When BeHg2Zn2Se5 [R3m] is calculated with r2SCAN, the elastic stiffness coefficient c$_{13}$ is 40.59 GPa, the elastic stiffness coefficient c$_{33}$ is 122.7 GPa, the elastic stiffness coefficient c$_{44}$ is 18.17 GPa, the Poisson's ratio (Voigt–Reuss–Hill average) is 0.339, the speed of sound (longitudinal, polycrystalline) is 3.673 km s⁻¹ and the speed of sound (shear waves, polycrystal) is 1.814 km s⁻¹.